DFT results

TiRuNi3Al3 (space group Amm2)
functional: DFT-PBEsol
volume of the conventional unit cell (16 atoms): 199.6 Å³
volume per atom: 12.47 Å³

GaAlP2 (space group R3m)
functional: PET-OMat-S+D3(BJ) (machine-learned potential)
volume of the conventional unit cell (hexagonal axes, 12 atoms): 242.6 Å³
volume per atom: 20.22 Å³

NbTe4 (space group P4/mcc)
functional: TM
volume of the conventional unit cell: 286.3 Å³
number of formula units Z: 2

TiAlO3 (space group R3m)
functional: rSCAN
volume of the conventional unit cell (hexagonal axes, 15 atoms): 153.1 Å³

Li5OBr3 (space group Immm)
functional: PBE0
volume of the conventional unit cell (18 atoms): 296.6 Å³

Mn2Sc2S5 (space group Cm)
functional: r²SCAN+rVV10
volume of the conventional unit cell: 3018 Å³
number of atoms in the cell: 144

LiZr2RhIn2 (space group P4/mmm)
functional: DFT-PBEsol
volume of the conventional unit cell (Z = 1): 112.0 Å³

NiO (space group Fm-3m)
functional: vdW-DF2
volume of the conventional unit cell: 79.68 Å³
number of formula units Z: 4

In2Ga2SbAsBi2 (space group R3m)
functional: DFT-r2SCAN
volume of the conventional unit cell (hexagonal axes): 1541 Å³
number of formula units Z: 6
volume per atom: 32.10 Å³

CrAg3 (space group Pm-3m)
functional: DFT-PBEsol
volume of the conventional unit cell (4 atoms): 65.89 Å³

CuMnSI (space group I212121)
functional: DFT-HSE06
volume of the conventional unit cell: 407.5 Å³
number of formula units Z: 4
volume per atom: 25.47 Å³

Cu2PdCl4 (space group C2/m)
functional: r²SCAN+rVV10
volume of the conventional unit cell (14 atoms): 287.0 Å³

InAl2NP2 (space group Cm)
functional: HISS
volume of the conventional unit cell (Z = 2): 212.4 Å³

Y2O2Se (space group P-3m1)
functional: r²SCAN+rVV10
volume of the conventional unit cell: 85.75 Å³
number of atoms in the cell: 5

LiGaS2 (space group I-42d)
functional: DFT-r2SCAN
volume of the conventional unit cell: 319.0 Å³
number of atoms in the cell: 16

Cd2Hg2STe3 (space group Pm)
functional: PW91
volume of the conventional unit cell: 270.7 Å³
number of formula units Z: 1